Calculated properties

| crystal | symmetry | functional | effective mass of electrons [mₑ] |
|---|---|---|---|
| RbNaGa2Br8 | R-3 | r2SCAN+rVV10 | 0.50 |
| triclinic C₁₈H₁₀Cl₂N₂O₂ | P-1, no. 2 | r2SCAN+rVV10 | 4.60 |
| rhombohedral NaRb₃Cs₄F₈ | R-3m, no. 166 | r²SCAN | 0.46 |
| orthorhombic OsGd₃O₇ | Amm2, no. 38 | r²SCAN | 1.10 |